DFT results

Calculations on KRhUS3 [No. 63] with DFT (r2SCAN) yield an electrons per atom (filled shells, K 3p) of 6.0, a band centre from the Fermi level (filled shells, K 3p) of -14.34 eV, an electrons per atom (filled shells, Rh 4d) of 8.0, a band centre from the Fermi level (filled shells, Rh 4d) of -2.54 eV, an electrons per atom (filled shells, U 6d) of 2.8 and an electrons per atom (filled shells, U 5f) of 2.8.

With DFT (r2SCAN), we obtain for La2Pd4AuP3 [No. 115] an electrons per atom (filled shells, Au 5d) of 9.7, a band centre from the Fermi level (filled shells, Au 5d) of -4.69 eV, an electrons per atom (filled shells, P 3p) of 3.7 and a band centre from the Fermi level (filled shells, P 3p) of -3.84 eV.

Calculations on La2Fe14B [No. 136] with DFT (r2SCAN) yield an electrons per atom (filled shells, B 2p) of 2.8 and a band centre from the Fermi level (filled shells, B 2p) of -3.58 eV.

With DFT (r2SCAN), we obtain for Cs2Sr(TeO3)2 [No. 166] an electrons per atom (filled shells, Cs 5p) of 6.0, a band centre from the valence band top (filled shells, Cs 5p) of -6.71 eV, an electrons per atom (filled shells, Te 5s) of 1.2, a band centre from the valence band top (filled shells, Te 5s) of -7.83 eV, an electrons per atom (filled shells, Te 5p) of 2.1 and a band centre from the valence band top (filled shells, Te 5p) of -3.62 eV.

Calculations on K4In2Si8O21 [No. 14] with DFT (r2SCAN) yield an electrons per atom (filled shells, K 3p) of 6.0, a band centre from the valence band top (filled shells, K 3p) of -11.02 eV, an electrons per atom (filled shells, In 5s) of 0.5, a band centre from the valence band top (filled shells, In 5s) of -5.01 eV, an electrons per atom (filled shells, In 5p) of 0.7 and a band centre from the valence band top (filled shells, In 5p) of -3.19 eV.

With r2SCAN+rVV10, we obtain for Tl2AsHS4 [No. 1] an electrons per atom (filled shells, H 1s) of 0.5, a band centre from the valence band top (filled shells, H 1s) of -5.85 eV, an electrons per atom (filled shells, S 3p) of 4.5 and a band centre from the valence band top (filled shells, S 3p) of -2.45 eV.

Calculations on SrIr2Zn2 [No. 139] with DFT (r2SCAN) yield an electrons per atom (filled shells, Ir 5d) of 8.5, a band centre from the Fermi level (filled shells, Ir 5d) of -2.31 eV, an electrons per atom (filled shells, Zn 3d) of 10 and a band centre from the Fermi level (filled shells, Zn 3d) of -6.87 eV.

With DFT (r2SCAN), we obtain for Sr2Pd5Pt5 [No. 47] an electrons per atom (filled shells, Pd 4d) of 9.3, a band centre from the Fermi level (filled shells, Pd 4d) of -2.64 eV, an electrons per atom (filled shells, Pt 5d) of 9.0 and a band centre from the Fermi level (filled shells, Pt 5d) of -3.04 eV.

With DFT (r2SCAN), we obtain for CsZn2(BO3)F2 [No. 155] an electrons per atom (filled shells, O 2p) of 5.2, a band centre from the valence band top (filled shells, O 2p) of -3.19 eV, an electrons per atom (filled shells, F 2p) of 5.8 and a band centre from the valence band top (filled shells, F 2p) of -2.05 eV.

With DFT (r2SCAN), we obtain for MgInGa4 [No. 216] an electrons per atom (filled shells, Ga 4p) of 2.1 and a band centre from the Fermi level (filled shells, Ga 4p) of -4.21 eV.

With r2SCAN+U, we obtain for AlRhNpO6 [No. 102] an electrons per atom (filled shells, Np 5f) of 3.6, a band centre from the valence band top (filled shells, Np 5f) of -2.41 eV, an electrons per atom (filled shells, O 2p) of 4.7 and a band centre from the valence band top (filled shells, O 2p) of -3.87 eV.

With DFT (r2SCAN), we obtain for ZrPd5Sb [No. 123] an electrons per atom (filled shells, Sb 5p) of 3.4 and a band centre from the Fermi level (filled shells, Sb 5p) of -4.21 eV.

With r2SCAN+rVV10, we obtain for RbKGeSe3 [P-1] an electrons per atom (filled shells, Ge 4p) of 2.3, an electrons per atom (filled shells, Se 4p) of 4.8 and a band centre from the valence band top (filled shells, Se 4p) of -1.37 eV.

Calculations on C5H5BF3NO [No. 2] with r2SCAN+rVV10 yield an electrons per atom (filled shells, C 2p) of 2.7, a band centre from the valence band top (filled shells, C 2p) of -4.83 eV, an electrons per atom (filled shells, H 1s) of 0.7, a band centre from the valence band top (filled shells, H 1s) of -6.59 eV, an electrons per atom (filled shells, B 2p) of 0.8 and a band centre from the valence band top (filled shells, B 2p) of -7.00 eV.

Calculations on TaNi12Ge3 [No. 123] with DFT (r2SCAN) yield an electrons per atom (filled shells, Ge 4p) of 3.1 and a band centre from the Fermi level (filled shells, Ge 4p) of -5.10 eV.

With r2SCAN+rVV10, we obtain for Ba6SnTe3I2 [No. 12] an electrons per atom (filled shells, Ba 5p) of 6.0, a band centre from the valence band top (filled shells, Ba 5p) of -14.10 eV, an electrons per atom (filled shells, Sn 5s) of 1.7, a band centre from the valence band top (filled shells, Sn 5s) of -5.74 eV, an electrons per atom (filled shells, Sn 5p) of 4.6 and a band centre from the valence band top (filled shells, Sn 5p) of -0.23 eV.